Compound	Space group	Method	Result
triclinic GaLiMo2O8	P-1	r2SCAN	unit cell volume 312.5 Å³; number of atoms in the cell 24
orthorhombic CGe3HfSi3	Pmm2	PBEsol	unit cell volume (8 atoms) 154.3 Å³
trigonal Cd4S3Se	P3m1	SCAN	volume of the conventional unit cell 208.3 Å³; number of atoms in the cell 8
Ru2Pd4NiPtGe4	I-42m	PBEsol	unit cell volume (24 atoms) 354.8 Å³; volume per atom 14.78 Å³
monoclinic La2Se3	C2/c	r2SCAN	cell volume 697.6 Å³; number of atoms in the cell 20
orthorhombic NiRuSi2	Pmn2_1	PBE	volume of the conventional unit cell 104.0 Å³; number of atoms in the cell 8
calcite-type AlBO3	-	PBEsol	cell volume V (hexagonal axes, 30 atoms) 239.8 Å³; volume per atom 7.993 Å³
trigonal AlCTiW	P-3m1	optB88-vdW	cell volume V 108.8 Å³; number of atoms in the cell 8
Ge2Si3C3Sn2	R3m	PET-OMAD-S (machine-learned potential)	cell volume (hexagonal axes) 497.8 Å³; number of atoms in the cell 30
rhombohedral Sb4Se3Te3	R3m	r2SCAN+rVV10	cell volume V (hexagonal axes, 30 atoms) 900.9 Å³
SnSiO4	Cmmm	CHGNet 0.3.0+D3(BJ) (machine-learned potential)	cell volume (12 atoms) 119.8 Å³
rhombohedral NaO2Rh	R3m	MACE-MPA-0 (machine-learned potential)	unit-cell volume (hexagonal axes) 140.1 Å³; number of atoms in the cell 12
orthorhombic Mo3N2	Fddd	vdW-DF-cx	unit cell volume 882.4 Å³; number of formula units Z 16
Ra3TiTa4O15	Pc	r2SCAN	cell volume (Z = 2) 646.8 Å³
B2 NiTi	Pm-3m	EAM (force field)	conventional cell volume 28.30 Å³; number of atoms in the cell 2
cubic Co2GaGe	Fm-3m	SevenNet-0 (machine-learned potential)	unit cell volume (16 atoms) 192.5 Å³; volume per atom 12.03 Å³
rhombohedral Al2N2Ti3	R-3m	r2SCAN+rVV10	cell volume (hexagonal axes) 260.6 Å³; number of formula units Z 3
tetragonal K3O8Ta	I-42m	r2SCAN	cell volume V 360.2 Å³; number of formula units Z 2
Li2MgIn2	R-3m	r2SCAN	unit cell volume (hexagonal axes) 297.0 Å³; number of atoms in the cell 15
tetragonal CGeO4	P4/nbm	LDA	unit cell volume 87.79 Å³; number of atoms in the cell 12
cubic Br6K2ScTl	Fm-3m	PBEsol	unit-cell volume 1478 Å³; number of formula units Z 4
hexagonal SeZn	P6_3/mmc	optB88-vdW	conventional cell volume 79.99 Å³; number of formula units Z 2
orthorhombic AlMo5V6	Immm	r2SCAN	unit cell volume (Z = 2) 342.7 Å³
triclinic GeK2Se3	P-1	HSE06	cell volume V 396.5 Å³; number of formula units Z 2; volume per atom 33.04 Å³
NiAuPd3In	P-6m2	PET-OMat-S (machine-learned potential)	volume of the conventional unit cell 96.22 Å³; number of formula units Z 1
tetragonal FeMn3Ti4	P4/mmm	r2SCAN	unit cell volume (8 atoms) 103.5 Å³
inverse perovskite GeOSr3	Pnma	r2SCAN+rVV10	unit-cell volume (Z = 4) 508.4 Å³
monoclinic Al2CuO12Si4	C2	r2SCAN+U+rVV10	unit-cell volume 423.3 Å³; number of atoms in the cell 38
rhombohedral Cl6PbTl4	R-3c	r2SCAN+rVV10	unit cell volume (hexagonal axes) 2016 Å³; number of atoms in the cell 66; volume per atom 30.54 Å³
tetragonal Fe2TaY	P4/mmm	r2SCAN	cell volume V (Z = 1) 70.92 Å³
MgBC	P-6m2	PBEsol	volume of the unit cell 25.98 Å³; number of atoms in the cell 3
delafossite AgLuO2	-	PET-OMAD-S (machine-learned potential)	cell volume V (hexagonal axes) 183.7 Å³; number of atoms in the cell 12